DFT results

Task: estimate the DFT-r2SCAN result for orthorhombic NiTa$_3$B$_7$ (#63).
Answer: 400–700 nm absorption cross section per volume of a sphere in water in the small-particle limit 13 μm²/μm³ and 700–1350 nm absorption cross section per volume of a sphere in water in the small-particle limit 4.3 μm²/μm³

Task: estimate the DFT-r2SCAN result for tetragonal PtPd$_4$La$_2$Ge$_3$ (#115).
Answer: 400–700 nm absorption cross section per volume of a sphere in water in the small-particle limit 23 μm²/μm³ and 700–1350 nm absorption cross section per volume of a sphere in water in the small-particle limit 6.6 μm²/μm³

Task: estimate the r2SCAN+rVV10 result for monoclinic GeNb$_2$Se$_6$ (#12).
Answer: 400–700 nm absorption cross section per volume of a sphere in water in the small-particle limit 12 μm²/μm³ and 700–1350 nm absorption cross section per volume of a sphere in water in the small-particle limit 6.0 μm²/μm³

Q: What does DFT-r2SCAN give for orthorhombic Ti$_2$HfSi (#63)?
A: The 400–700 nm absorption cross section per volume of a sphere in water in the small-particle limit is 16 μm²/μm³ and the 700–1350 nm absorption cross section per volume of a sphere in water in the small-particle limit is 4.4 μm²/μm³.

Task: estimate the DFT-r2SCAN result for orthorhombic AuPtNb (#63).
Answer: 400–700 nm absorption cross section per volume of a sphere in water in the small-particle limit 11 μm²/μm³ and 700–1350 nm absorption cross section per volume of a sphere in water in the small-particle limit 4.3 μm²/μm³

Q: What does DFT-r2SCAN give for tetragonal RuYLa$_2$Ca (#123)?
A: The 400–700 nm absorption cross section per volume of a sphere in water in the small-particle limit is 20 μm²/μm³ and the 700–1350 nm absorption cross section per volume of a sphere in water in the small-particle limit is 6.4 μm²/μm³.

Task: estimate the DFT-r2SCAN result for orthorhombic Ru$_5$Sc$_6$ (#71).
Answer: 400–700 nm absorption cross section per volume of a sphere in water in the small-particle limit 14 μm²/μm³ and 700–1350 nm absorption cross section per volume of a sphere in water in the small-particle limit 6.7 μm²/μm³

Task: estimate the DFT-r2SCAN result for rhombohedral SnPd$_3$Sr$_2$ (#166).
Answer: 400–700 nm absorption cross section per volume of a sphere in water in the small-particle limit 28 μm²/μm³ and 700–1350 nm absorption cross section per volume of a sphere in water in the small-particle limit 6.0 μm²/μm³

Q: What does DFT-r2SCAN give for tetragonal AlPdPt$_2$ (#127)?
A: The 400–700 nm absorption cross section per volume of a sphere in water in the small-particle limit is 14 μm²/μm³ and the 700–1350 nm absorption cross section per volume of a sphere in water in the small-particle limit is 4.6 μm²/μm³.

Q: What does DFT-r2SCAN give for rhombohedral Sn$_4$IrNi$_2$ (#166)?
A: The 400–700 nm absorption cross section per volume of a sphere in water in the small-particle limit is 13 μm²/μm³ and the 700–1350 nm absorption cross section per volume of a sphere in water in the small-particle limit is 6.5 μm²/μm³.

Task: estimate the DFT-r2SCAN result for orthorhombic RhNi$_2$Sc$_6$ (#71).
Answer: 400–700 nm absorption cross section per volume of a sphere in water in the small-particle limit 16 μm²/μm³ and 700–1350 nm absorption cross section per volume of a sphere in water in the small-particle limit 4.8 μm²/μm³

Q: What does DFT-r2SCAN give for tetragonal RhFe$_6$V (#123)?
A: The 400–700 nm absorption cross section per volume of a sphere in water in the small-particle limit is 11 μm²/μm³ and the 700–1350 nm absorption cross section per volume of a sphere in water in the small-particle limit is 4.4 μm²/μm³.

Task: estimate the DFT-r2SCAN result for LaMg3Ag2 (C2/m).
Answer: 400–700 nm absorption cross section per volume of a sphere in water in the small-particle limit 25 μm²/μm³ and 700–1350 nm absorption cross section per volume of a sphere in water in the small-particle limit 4.4 μm²/μm³

Q: What does DFT-r2SCAN give for tetragonal Mo$_3$V$_5$ (#123)?
A: The 400–700 nm absorption cross section per volume of a sphere in water in the small-particle limit is 11 μm²/μm³ and the 700–1350 nm absorption cross section per volume of a sphere in water in the small-particle limit is 4.0 μm²/μm³.

Q: What does DFT-r2SCAN give for Sc2CO (C2/c)?
A: The 400–700 nm absorption cross section per volume of a sphere in water in the small-particle limit is 13 μm²/μm³ and the 700–1350 nm absorption cross section per volume of a sphere in water in the small-particle limit is 5.2 μm²/μm³.

Task: estimate the DFT-r2SCAN result for Ba2RhPtGe (P4/nmm).
Answer: 400–700 nm absorption cross section per volume of a sphere in water in the small-particle limit 15 μm²/μm³ and 700–1350 nm absorption cross section per volume of a sphere in water in the small-particle limit 8.7 μm²/μm³

Q: What does DFT-r2SCAN give for Cu2AgZn2 (C2/m)?
A: The 400–700 nm absorption cross section per volume of a sphere in water in the small-particle limit is 24 μm²/μm³ and the 700–1350 nm absorption cross section per volume of a sphere in water in the small-particle limit is 0.86 μm²/μm³.

Q: What does DFT-r2SCAN give for rhombohedral ZnCo$_4$Hf$_3$ (#166)?
A: The 400–700 nm absorption cross section per volume of a sphere in water in the small-particle limit is 11 μm²/μm³ and the 700–1350 nm absorption cross section per volume of a sphere in water in the small-particle limit is 6.2 μm²/μm³.

Task: estimate the DFT-r2SCAN result for IrAl4Ge (I41/amd).
Answer: 400–700 nm absorption cross section per volume of a sphere in water in the small-particle limit 9.6 μm²/μm³ and 700–1350 nm absorption cross section per volume of a sphere in water in the small-particle limit 9.7 μm²/μm³

Task: estimate the DFT-r2SCAN result for hexagonal AlTa$_4$SiC$_2$ (#187).
Answer: 400–700 nm absorption cross section per volume of a sphere in water in the small-particle limit 14 μm²/μm³ and 700–1350 nm absorption cross section per volume of a sphere in water in the small-particle limit 5.1 μm²/μm³

Task: estimate the DFT-r2SCAN result for YPd4In6 (I-42m).
Answer: 400–700 nm absorption cross section per volume of a sphere in water in the small-particle limit 14 μm²/μm³ and 700–1350 nm absorption cross section per volume of a sphere in water in the small-particle limit 5.0 μm²/μm³

Task: estimate the DFT-r2SCAN result for monoclinic Pd$_2$Hf$_3$Si$_4$ (#12).
Answer: 400–700 nm absorption cross section per volume of a sphere in water in the small-particle limit 14 μm²/μm³ and 700–1350 nm absorption cross section per volume of a sphere in water in the small-particle limit 4.9 μm²/μm³

Task: estimate the DFT-r2SCAN result for MgNiSn2 (Cmmm).
Answer: 400–700 nm absorption cross section per volume of a sphere in water in the small-particle limit 11 μm²/μm³ and 700–1350 nm absorption cross section per volume of a sphere in water in the small-particle limit 5.2 μm²/μm³

Task: estimate the DFT-r2SCAN result for orthorhombic AlTaGe (#43).
Answer: 400–700 nm absorption cross section per volume of a sphere in water in the small-particle limit 11 μm²/μm³ and 700–1350 nm absorption cross section per volume of a sphere in water in the small-particle limit 5.0 μm²/μm³

Q: What does DFT-r2SCAN give for monoclinic IrNi$_2$Ca$_2$ (#15)?
A: The 400–700 nm absorption cross section per volume of a sphere in water in the small-particle limit is 18 μm²/μm³ and the 700–1350 nm absorption cross section per volume of a sphere in water in the small-particle limit is 5.6 μm²/μm³.

Task: estimate the DFT-r2SCAN result for Ba2PdAu6Si (R-3m).
Answer: 400–700 nm absorption cross section per volume of a sphere in water in the small-particle limit 24 μm²/μm³ and 700–1350 nm absorption cross section per volume of a sphere in water in the small-particle limit 7.3 μm²/μm³

Q: What does DFT-r2SCAN give for tetragonal W$_5$V$_4$Ti (#123)?
A: The 400–700 nm absorption cross section per volume of a sphere in water in the small-particle limit is 11 μm²/μm³ and the 700–1350 nm absorption cross section per volume of a sphere in water in the small-particle limit is 5.0 μm²/μm³.

Task: estimate the DFT-r2SCAN result for orthorhombic ZnIr$_3$Y$_3$ (#63).
Answer: 400–700 nm absorption cross section per volume of a sphere in water in the small-particle limit 16 μm²/μm³ and 700–1350 nm absorption cross section per volume of a sphere in water in the small-particle limit 4.5 μm²/μm³

Q: What does DFT-r2SCAN give for cubic InMnNi$_2$ (#225)?
A: The 400–700 nm absorption cross section per volume of a sphere in water in the small-particle limit is 21 μm²/μm³ and the 700–1350 nm absorption cross section per volume of a sphere in water in the small-particle limit is 8.4 μm²/μm³.

Q: What does r2SCAN+rVV10 give for monoclinic SiBiP (#7)?
A: The 400–700 nm absorption cross section per volume of a sphere in water in the small-particle limit is 10 μm²/μm³ and the 700–1350 nm absorption cross section per volume of a sphere in water in the small-particle limit is 11 μm²/μm³.

Q: What does DFT-r2SCAN give for orthorhombic CuNiMg$_6$ (#38)?
A: The 400–700 nm absorption cross section per volume of a sphere in water in the small-particle limit is 11 μm²/μm³ and the 700–1350 nm absorption cross section per volume of a sphere in water in the small-particle limit is 2.8 μm²/μm³.

Task: estimate the r2SCAN+rVV10 result for RbUSeS (R3m).
Answer: 400–700 nm absorption cross section per volume of a sphere in water in the small-particle limit 2.9 μm²/μm³ and 700–1350 nm absorption cross section per volume of a sphere in water in the small-particle limit 8.9 μm²/μm³